Computed values

Crystal  Symmetry  Method  Result
silica (SiO₂)  I4̄, no. 82  PBEsol+D3(BJ)  unit cell volume (Z = 8) 373.1 Å³; volume per atom 15.55 Å³
neodymium ditelluride (NdTe₂)  P4/nmm, no. 129  SCAN  unit cell volume 184.3 Å³; number of formula units Z 2; volume per atom 30.71 Å³
Ag2 Cu1 In4  C2/m, no. 12  DFT-r2SCAN  unit cell volume (Z = 2) 295.4 Å³
orthorhombic bismuth metasilicate  Cmc2₁, no. 36  DFT-PBE  unit cell volume (Z = 4) 466.6 Å³
Pd2NiSn  P4/mmm  GAM  unit cell volume 62.73 Å³; number of formula units Z 1; volume per atom 15.68 Å³
Al1 C1 Gd1 Os2  Cmcm, no. 63  PBE+U  unit cell volume (Z = 4) 324.4 Å³
Al2 C2 Cr1 Nb3  P3m1, no. 156  DFT-r2SCAN  unit cell volume 109.3 Å³; number of atoms in the cell 8
Cd1 O4 Sn2 Zn1  I4mm, no. 107  PBE+D3  unit cell volume 285.6 Å³; number of formula units Z 2